DFT results

compound & symmetry & case & theory & remark & result & lab value \\
\hline
amorphous Ga0.7Sc0.3O1.29N0.14 on a Si substrate & - & - & dielectric-dependent PBE0 & a learned potential made the glass; this method failed its lab check & calculated insulator gap 4.723 eV & - \\
amorphous Si3N4 & - & Tl on Si's site & HSE06 & this method failed its lab check in oxides; a learned potential made the glass & standard deviation over sites of the transition level above valence band (-1/-2) 0.55 eV; standard deviation over sites of the transition level above valence band (-2/-3) 1.01 eV; standard deviation over sites of the transition level above valence band (-1/-3) 0.71 eV & - \\
tetragonal Rh-Ga-Sn compound Rh2GaSn & P4/mmm, no. 123 & - & r2SCAN & - & states at the Fermi level 0.35 per eV per atom & - \\
cubic W3Co2SiC & Fd-3m, no. 227 & (111)-oriented surface & r2SCAN & - & surface energy 2.92 J/m² & - \\
tetragonal Ta-Co compound Ta2Co & I4/mcm, no. 140 & - & PBEsol + spin-orbit coupling & - & superconducting gap 0.14 meV; London penetration depth 72 nm; coherence length 300 nm; Sommerfeld coefficient with phonon enhancement 8.1 mJ/(K² mol of formula units); states of both spins at Fermi level 0.78 per eV per atom; plasma energy 3.3 eV & - \\
CuAu-ordered Ga2AsP & - & - & r2SCAN & - & nearest neighbours (Ga–P) 2.38 Å; nearest neighbours (Ga–As) 2.43 Å & - \\
rhombohedral nickel cobalt molybdenum sulfide NiCoMoS4 & R3m, no. 160 & - & r2SCAN+rVV10 & - & volume 15.5 Å³ per atom & - \\
amorphous SiO2-Bi2O3-PbO (33.5 mol% PbO and 19.8 mol% Bi2O3, balance SiO2) & - & - & r2SCAN+rVV10 & a learned potential made the glass & Cahill-Pohl minimum thermal conductivity at 300 K 0.53 W/(m K); Cahill-Pohl minimum thermal conductivity at high temperature 0.55 W/(m K); longitudinal speed of sound 3.04 km/s; transverse speed of sound 1.66 km/s & - \\
monoclinic AuSbO4 & C2/c, no. 15 & - & HSE06 & - & calculated band gap 3.75 eV & - \\
SnWO4 & Ama2 & - & r2SCANh & - & calculated band gap 1.87 eV & SnWO4 (β, P213): optical gap 2.91 eV (powder, microcubes) \\
Ca3Ag4Au4 & Immm & - & r2SCAN & - & electrons per atom (filled shells, Ag 4d) 9.9; band centre from the Fermi level (filled shells, Ag 4d) -4.76 eV; electrons per atom (filled shells, Au 5d) 9.8; band centre from the Fermi level (filled shells, Au 5d) -4.57 eV & - \\
cubic lanthanum lutetium selenide La6LuSe8 & Fm-3m, no. 225 & - & PBEsol+U & - & density of states within about 0.4 eV of the Fermi level 0.473 states/eV per atom & - \\
CaLaGa3S7 & P21 & Y on Ca's site & HSE06 & - & transition level above valence band (+1/-1) 2.82 eV; transition level below conduction band (+1/-1) 0.51 eV & - \\
rhombohedral yttrium silver telluride YAg3Te3 & R-3, no. 148 & - & HSE06 + spin-orbit coupling & - & undoped conductivity over relaxation time (900 K) 0.00055 ×10¹⁸ per Ω m s & - \\
Li2CdIn & F-43m & - & LDA & - & volume 17.4 Å³ per atom & - \\
orthorhombic lead oxide PbO2 & Pnma, no. 62 & Cd(Pb), 12.5% Cd & OFR2 & - & density of states within about 0.4 eV of the Fermi level 0.820 states/eV per atom & - \\
Sc3Mg2Al & P4/mmm & - & r2SCAN & - & mean Bader charge (Sc) 1.07 e; mean Bader charge (Mg) -0.56 e; mean Bader charge (Al) -2.08 e & - \\
Rb3Ce(BO3)2 & P-3m1 & - & r2SCAN+U & - & site moments (Ce) 0.95 μB & - \\
trigonal Sr3SeTe2 & P-3m1, no. 164 & - & MS0 & - & hole mass (harmonic mean over directions) 0.451 m_e & - \\
MgCu14Si & Amm2 & - & r2SCAN & - & volume 11.8 Å³ per atom & - \\
orthorhombic Ni-Pt-Al compound NiPt6Al & Fmmm, no. 69 & - & r2SCAN & - & states at the Fermi level per eV per atom of its element (Ni 3d) 1.06; states at the Fermi level per eV per atom of its element (Pt 5d) 0.76; states at the Fermi level per eV per atom of its element (Al 3p) 0.14 & - \\
orthorhombic yttrium chromium boride YCrB4 & Pbam, no. 55 & - & r2SCAN & - & log moment slope with log volume 2.09; hydrostatic bulk modulus 202 GPa & - \\
monoclinic C3H4N4 & P21/c, no. 14 & - & r2SCAN+rVV10 & - & mean Bader basin volume (C) 8.1 Å³; mean Bader basin volume (H) 4.2 Å³; mean Bader basin volume (N) 14.8 Å³ & - \\
tetragonal AgInSe2 & - & V(In) & r2SCAN+rVV10 with HSE06 band edges & - & transition level above valence band (+2/+1) 0.10 eV; transition level below conduction band (+2/+1) 0.83 eV & - \\